Calculations on electron carriers in sylvanite (AuAgTe₄) with r2SCAN+SOC (remark: The undoped crystal's own electrons and holes change the coefficient by 10 μV/K or more up to 10¹⁹ per cm³ at 300 K, up to 10²⁰ at 600 K and up to 10²⁰ at 900 K, and the second set's often at heavier doping and lower temperature too. Those values, of which some even have their sign reversed, hang on the overlap, and on giving electrons and holes the same relaxation time. r2SCAN can close a real gap. HSE06 gives these bands a gap of 0.05 eV) yield a Seebeck coefficient at 600 K (doping 1e+18 per cm³) of -7 μV/K, a Seebeck coefficient at 600 K (doping 1e+19 per cm³) of -17 μV/K, a Seebeck coefficient at 600 K (doping 1e+20 per cm³) of -87 μV/K and a Seebeck coefficient at 600 K (doping 1e+21 per cm³) of -71 μV/K.

Calculations on electron carriers in LaO₄N (space group Pcca) with HSE06+SOC (remark: The electrons are so heavy that they may hop rather than move in bands, which the calculation assumes) yield a Seebeck coefficient at 600 K (doping 1e+18 per cm³) of -817 μV/K, a Seebeck coefficient at 600 K (doping 1e+19 per cm³) of -619 μV/K, a Seebeck coefficient at 600 K (doping 1e+20 per cm³) of -420 μV/K and a Seebeck coefficient at 600 K (doping 1e+21 per cm³) of -221 μV/K.

Calculations on electrons in CaP7 (space group P21/c) with HSE06+SOC yield a Seebeck coefficient at 600 K (doping 1e+18 per cm³) of -595 μV/K, a Seebeck coefficient at 600 K (doping 1e+19 per cm³) of -398 μV/K, a Seebeck coefficient at 600 K (doping 1e+20 per cm³) of -210 μV/K and a Seebeck coefficient at 600 K (doping 1e+21 per cm³) of -76 μV/K.

Calculations on holes in the valence band of K₂PtI₆O₁₈ (space group R3̄) with r2SCAN+SOC (remark: The holes are so heavy that they may hop rather than move in bands, which the calculation assumes) yield a Seebeck coefficient at 600 K (doping 1e+18 per cm³) of 728 μV/K, a Seebeck coefficient at 600 K (doping 1e+19 per cm³) of 529 μV/K, a Seebeck coefficient at 600 K (doping 1e+20 per cm³) of 330 μV/K and a Seebeck coefficient at 600 K (doping 1e+21 per cm³) of 121 μV/K.